Computed values

GGA-PBEsol predicts that layered perovskite Sr$_2$Nb$_2$O$_7$ in Cmc2$_1$ has a static dielectric constant of 54.0. In the lab, it shows a static permittivity of 48 (at 10 kHz).
r2SCAN+U and HSE06 gives rhombohedral Cu$_3$Ni(OH)$_6$Cl$_2$ in R$\bar{3}$m a static dielectric constant of 6.5.
r²SCAN gives CuAlGeS4 in I-4 a static dielectric constant of 8.8.
r²SCAN predicts that Pr3Si6N11 in P4bm has a static dielectric constant of 12.9.
r2SCAN and r2SCAN+rVV10 predicts that cubic Cs$_3$SbO$_3$ in P2$_1$3 has a static dielectric constant of 7.8.
r²SCAN gives tetragonal Zr$_3$Ni$_4$Bi$_2$Sb$_2$ in I$\bar{4}$2m a static dielectric constant of 23.3.
r²SCAN gives Dion–Jacobson layered perovskite CsLaNb$_2$O$_7$ a static dielectric constant of 88.0.
PBEsol+U gives monoclinic Cr$_2$TiO$_5$ in C2/c a static dielectric constant of 41.4.
B3LYP predicts that YAlO$_3$ perovskite has a static dielectric constant of 17.6. In the lab, YAlO3 (Pnma) shows a static permittivity of 16 (298 K).
r²SCAN predicts that orthorhombic Sr$_2$YInS$_5$ in Cmc2$_1$ has a static dielectric constant of 23.8.
r²SCAN predicts that rhombohedral BaPbF$_6$ in R$\bar{3}$ (+4.5% shear strain between [1-100] and [0001]) has a static dielectric constant of 9.7.
r²SCAN gives orthorhombic MgZr$_2$O$_5$ in Cmcm a static dielectric constant of 13.2.
r2SCAN+U and HSE06 predicts that triclinic MnFe(BO$_3$)$_2$ in P$\bar{1}$ has a static dielectric constant of 12.0.
r²SCAN predicts that CdInAlSe3Te in P1 (+2.4% uniaxial strain along [100]) has a static dielectric constant of 9.7.
r²SCAN predicts that tetragonal Sr$_5$B$_4$TeO$_{14}$ in P4/mnc has a static dielectric constant of 14.2.
r2SCAN+D3(BJ)-ATM predicts that orthorhombic Ag$_2$ScF$_5$ in Immm has a static dielectric constant of 8.9.
GGA-PBEsol predicts that tetragonal Li$_2$BaSiS$_4$ in I$\bar{4}$2m has a static dielectric constant of 9.0.
r2SCAN and r2SCAN+rVV10 predicts that beta-CuAlCl$_4$ has a static dielectric constant of 4.4.
r²SCAN gives CaCdSi2N4 in I-4 a static dielectric constant of 12.5.
r2SCAN+U and HSE06 predicts that Na2UF6 in P-3 has a static dielectric constant of 10.7.
r²SCAN gives cubic Ba$_2$SrWO$_6$ in Fm$\bar{3}$m a static dielectric constant of 91.6.
r²SCAN predicts that YCuSc4S8 in R3m has a static dielectric constant of 14.4.
r²SCAN gives double perovskite Sr2AlTaO6 in Fm-3m a static dielectric constant of 23.2. In the lab, it shows a static permittivity of 11.78 (cubic, ordered).
GGA-PBEsol predicts that monoclinic CaTa$_2$O$_6$ in C2/m has a static dielectric constant of 13.7. In experiments on CaTa2O6 (phase not stated), the static permittivity is 21.2 (ceramic, microwave frequency).
r²SCAN predicts that rhombohedral NaBa$_3$BiO$_6$ in R$\bar{3}$c has a static dielectric constant of 15.2.
r²SCAN predicts that pyrite-type ZnO$_2$ has a static dielectric constant of 9.9.
r2SCAN and HSE06 predicts that trigonal MgRu$_2$O$_6$ in P$\bar{3}$1m has a static dielectric constant of 27.5.
r²SCAN predicts that orthorhombic KNb$_3$O$_8$ in Cmcm has a static dielectric constant of 16.5.
GGA-PBEsol gives tetragonal KN$_3$ a static dielectric constant of 5.8. In the lab, it shows a static permittivity of 6.9.
r²SCAN predicts that SrSi7N10 in Pc has a static dielectric constant of 15.3.
GGA-PBEsol predicts that tetragonal SrHN in I4mm has a static dielectric constant of 14.5.
r²SCAN gives bixbyite In$_2$O$_3$ in Ia$\bar{3}$ a static dielectric constant of 10.5.